Simulation summary

W2CoRh in P4/mmm | r2SCAN | unit-cell volume: 55.80 Å³ | number of atoms in the cell: 4
vacancy-ordered double perovskite cesium chloroplatinate | PET-OMat-S (machine-learned potential) | unit-cell volume: 1185 Å³ | number of formula units Z: 4
PbSi5C3Ge3 in P3m1 | PBEsol | unit-cell volume (12 atoms): 186.1 Å³
SrTlAlTeSe3 in Aem2 | PET-OMAD-S (machine-learned potential) | unit-cell volume: 840.2 Å³ | number of atoms in the cell: 28
rhombohedral intermetallic Ba$_4$Pd$_2$Au in R$\bar{3}$m, #166 | r2SCAN | unit-cell volume (hexagonal axes, Z = 3): 709.8 Å³
Pb2HfSnO6 in Fm-3m | r2SCAN | unit-cell volume: 552.3 Å³ | number of atoms in the cell: 40
orthorhombic Sn$_2$GePb in Pmm2, #25 | PBEsol | unit-cell volume: 132.8 Å³ | number of atoms in the cell: 4
tetragonal In$_2$SiO in I$\bar{4}$2d, #122 | r2SCAN | unit-cell volume: 340.6 Å³ | number of atoms in the cell: 16